Calculated properties

With PET-OMATPES (a learned potential that was trained on r2SCAN), at its own relaxed structure and not DFT's, we obtain for alpha-manganese monoarsenide [P63/mmc] a unit cell volume of 69.48 Å³, a number of formula units Z of 2 and a volume per atom of 17.37 Å³.

Calculations on orthorhombic NaCdAs [Pnma] with GGA-PBE yield a unit cell volume of 281.2 Å³, a number of formula units Z of 4 and a volume per atom of 23.43 Å³.

With GFN1-xTB (tight binding), we obtain for monoclinic Ti5SnN6 [C2/m] a cell volume V of 215.4 Å³, a number of atoms in the cell of 24 and a volume per atom of 8.973 Å³.

Calculations on PtBiSb [P213] with r²SCAN yield a cell volume (12 atoms) of 292.6 Å³.

Calculations on rhombohedral K2Mg(CO3)2 (dipotassium magnesium dicarbonate) [R-3m] with HSEsol yield a volume of the unit cell (hexagonal axes, 33 atoms) of 388.7 Å³.

With r²SCAN, we obtain for Sr3WO6 [R-3c] a conventional cell volume (hexagonal axes) of 931.2 Å³ and a number of atoms in the cell of 60.

Calculations on cubic Cs2MnCl6 [Fm-3m] with MACE-MPA-0 (machine-learned potential) yield a cell volume (36 atoms) of 1182 Å³.

With PBE0-1/3, we obtain for tetragonal Fr2K2OBr2 [I4/mmm] a conventional cell volume (14 atoms) of 524.6 Å³.

With r2SCAN+rVV10, we obtain for monoclinic Hf5Sn2Te3Se9 [Pm] a unit cell volume of 536.9 Å³ and a number of formula units Z of 1.

With LDA, we obtain for Ta3Al [P4/mmm] a conventional cell volume (Z = 1) of 66.63 Å³.

Calculations on trigonal Nb4BCS2 [P-3m1] with r²SCAN yield a conventional cell volume (Z = 1) of 112.2 Å³.

Calculations on rhombohedral ordered Sc0.8In0.2N [R-3m] with LDA yield a volume of the conventional unit cell (hexagonal axes, 30 atoms) of 335.6 Å³.

With GGA-PBEsol, we obtain for rhombohedral BaAgZnIn [R3m] a unit cell volume (hexagonal axes, 12 atoms) of 327.2 Å³.

With r2SCAN+rVV10, we obtain for rhombohedral Ta4W2Re2O23 [R32] a cell volume V (hexagonal axes) of 1290 Å³ and a number of atoms in the cell of 93.

With GGA-PBEsol, we obtain for tetragonal Sc5PtAg4 [P4/mmm] a volume of the unit cell (Z = 1) of 189.2 Å³.

Calculations on WC-type zirconium monotelluride with r2SCAN+rVV10 yield a conventional cell volume of 47.96 Å³ and a number of atoms in the cell of 2.

Calculations on monoclinic SrFe2F6 [C2/c] with r2SCAN+U yield a unit cell volume (36 atoms) of 532.1 Å³.

With r²SCAN, we obtain for Ti5MnSb3 [P63/mcm] a unit cell volume (18 atoms) of 320.0 Å³.

With r²SCAN, we obtain for tetragonal Mn3Fe4Pd8Al9 [P4/mmm] a conventional cell volume (24 atoms) of 327.1 Å³.

Calculations on monoclinic Ta4NbV3Fe4 [P2/m] with vdW-DF2 yield a unit cell volume of 181.4 Å³ and a number of formula units Z of 1.

Calculations on Ta2Ru4CuGe [P4/mmm] with r²SCAN yield a unit cell volume (8 atoms) of 114.9 Å³.

Calculations on Ti6RhIr [Cmmm] with r²SCAN yield a unit cell volume of 250.7 Å³ and a number of formula units Z of 2.

With r²SCAN, we obtain for HoRh6Ge4 [P-6m2] a cell volume V of 168.3 Å³, a number of formula units Z of 1 and a volume per atom of 15.30 Å³.

Calculations on Tl3NbS4 [Fdd2] with r2SCAN+rVV10 yield a volume of the unit cell (Z = 32) of 7355 Å³ and a volume per atom of 28.73 Å³.

With PET-OMat-S (machine-learned potential), we obtain for wurtzite cadmium(II) selenide a volume of the conventional unit cell (4 atoms) of 119.6 Å³.

With PET-OMAD-S (machine-learned potential), we obtain for tetragonal ordered Hf0.5Zr0.5Ag5 [I4/mmm] a conventional cell volume (24 atoms) of 416.9 Å³ and a volume per atom of 17.37 Å³.

With r²SCAN, we obtain for orthorhombic Mn2AlGaGe2 [Imma] a unit cell volume of 359.4 Å³, a number of atoms in the cell of 24 and a volume per atom of 14.97 Å³.

Calculations on cubic ScTe (scandium monotelluride) [Fm-3m] with GGA-PBEsol yield a unit cell volume of 194.7 Å³, a number of formula units Z of 4 and a volume per atom of 24.34 Å³.

Calculations on orthorhombic MnCo5Al6 [Cmmm] with r²SCAN yield a volume of the conventional unit cell of 282.5 Å³ and a number of atoms in the cell of 24.

With HSE, we obtain for tetragonal HfPd6In [P4/mmm] a unit cell volume of 127.4 Å³, a number of formula units Z of 1 and a volume per atom of 15.93 Å³.

With GGA-PBEsol, we obtain for rhombohedral RaCaSeTe [R3m] a conventional cell volume (hexagonal axes) of 414.4 Å³ and a number of atoms in the cell of 12.

With r²SCAN, we obtain for cotunnite-type barium dibromide a volume of the conventional unit cell of 414.6 Å³ and a number of formula units Z of 4.